1. BaYPd2Ga2 in P-3m1, No. 164: r2SCAN meta-GGA incompressibility 65 GPa
2. La2MnSn in R3m, No. 160: PET-OMat-S (machine-learned potential) (remark: not the ground state) incompressibility 29 GPa
3. Ca3YAu4 in Im-3m, No. 229: r2SCAN meta-GGA incompressibility 67 GPa
4. BaNiIn6 in P4/mmm, No. 123: r2SCAN meta-GGA incompressibility 53 GPa
5. Hf2Fe3Al in P63/mmc: r2SCAN meta-GGA incompressibility 144 GPa
6. ScVC2 in P6_3/mmc, No. 194: r2SCAN meta-GGA incompressibility 214 GPa
7. ZrMoNiSi3 in Amm2, No. 38: HSEsol incompressibility 170 GPa
8. Er2Cu(SO4)2(TeO3)2 in P-1, No. 2: r2SCAN meta-GGA incompressibility 62 GPa
9. Hg in P6/mmm, No. 191: r2SCAN meta-GGA incompressibility 20 GPa; vs lab value: Hg (solid, R-3m): bulk modulus 38.2 GPa (isothermal)
10. SrLaCuIn in F-43m, No. 216: PET-MAD-S 1.6 (machine-learned potential) incompressibility 40 GPa
11. Hf2Ti2CN3 in Pmmm: r2SCAN meta-GGA incompressibility 278 GPa
12. face-centered cubic Rh: r2SCAN meta-GGA incompressibility 284 GPa; vs lab value: bulk modulus 270.4 GPa (measurement temperature between 1 and 300 K)
13. La4PTe3 in Cmmm, No. 65: PET-MAD-S 1.6 (machine-learned potential) incompressibility 57 GPa
14. Ta2MnRu in Fm-3m: DFT (PBEsol) incompressibility 266 GPa
15. NiCuZn2Se4 in I-42m, No. 121: PET-OMat-S (machine-learned potential) incompressibility 60 GPa
16. SrVNO2 in P4mm, No. 99: HSE06 hybrid DFT incompressibility 99 GPa
17. NdTe2 in P4/nmm, No. 129: r2SCAN+rVV10 incompressibility 62 GPa
18. HfTiC2 in Pmmn, No. 59: HSE06 hybrid DFT incompressibility 257 GPa
19. C9H13N5S2 in P-1, No. 2: r2SCAN+rVV10 incompressibility 15 GPa
20. Ag2In4Se7 in C2, No. 5: r2SCAN meta-GGA incompressibility 35 GPa
21. Y2In3Sn in Pmm2, No. 25: r2SCAN meta-GGA incompressibility 62 GPa
22. Li2BiTe3 in P-1, No. 2: r2SCAN meta-GGA incompressibility 20 GPa
23. Ca2Ni3CuSi2 in P3m1, No. 156: SevenNet-0 (machine-learned potential) incompressibility 64 GPa
24. MgNi3Si2 in P63/mmc: r2SCAN meta-GGA incompressibility 136 GPa
25. C3Ge2Si in Imm2, No. 44: GFN1-xTB (tight binding) incompressibility 169 GPa
26. NbRuSi in Ima2, No. 46: r2SCAN meta-GGA incompressibility 243 GPa
27. Y2ScIn3Se6 in C2/m, No. 12: r2SCAN+rVV10 incompressibility 44 GPa
28. YReFe2B2 in R-3m, No. 166: r2SCAN meta-GGA incompressibility 164 GPa
29. K3Mo2O7Br in P63/mmc: r2SCAN meta-GGA incompressibility 29 GPa
30. RuZn2Si in P63/mmc: PET-OMat-S (machine-learned potential) incompressibility 132 GPa
31. Ni4Zn3Ga2 in C2/m, No. 12: r2SCAN meta-GGA incompressibility 160 GPa
32. Y3Cu2Ag in P4/mmm, No. 123: PET-MAD-S 1.6 (machine-learned potential) incompressibility 69 GPa